Simulation summary

At the derived from the RPA on formation and cohesion (on PBEsol's orbitals) level, K2NiF4-type Ca2GeO4 (I4/mmm) shows a formation energy per O atom by the RPA of -4.70 eV.